Calculated properties

AuBr6Cs2Cu in I4/mmm / r²SCAN+rVV10 / volume of the unit cell: 627.2 Å³ / number of atoms in the cell: 20 / volume per atom: 31.36 Å³